Simulation summary

Formula	Space group	Theory	Remark	Result
Pb3Sb2S4Te2	No. 166	BEEF-vdW	-	conventional cell volume (hexagonal axes) 978.0 Å³; number of atoms in the cell 33
Ni5CuSn6	No. 164	LDA	-	conventional cell volume 198.2 Å³; number of formula units Z 1
In6AsPS4	No. 12	HSE06	-	conventional cell volume (24 atoms) 539.0 Å³
Ta2PbS6	No. 12	PBE+D3(BJ)	-	conventional cell volume 357.3 Å³; number of atoms in the cell 18
EuCdGeSe4	No. 40	RPBE	-	conventional cell volume (Z = 4) 835.0 Å³
MnRh6SiAs3	No. 187	r2SCAN	-	conventional cell volume 161.9 Å³; number of formula units Z 1
Rh2AgGa3	No. 123	HSE06	doubtful: it relaxed to a cell whose proportions differ from the given one's by over 8%	conventional cell volume (Z = 1) 89.17 Å³; volume per atom 14.86 Å³
ZrNiSi	No. 129	rMS-RPBEl	-	conventional cell volume (Z = 2) 90.74 Å³; volume per atom 15.12 Å³
RbNaCaCl4	No. 91	r²SCAN+rVV10	-	conventional cell volume 810.9 Å³; number of formula units Z 4
Sc2Ir	No. 227	r2SCAN	-	conventional cell volume 1847 Å³; number of formula units Z 32
Cs2HgBr4 (cesium tetrabromomercurate)	No. 62	r2SCAN	-	conventional cell volume (28 atoms) 1170 Å³
Ca2Rh3Cu2B4	No. 69	SevenNet-0 (machine-learned potential)	-	conventional cell volume (44 atoms) 610.7 Å³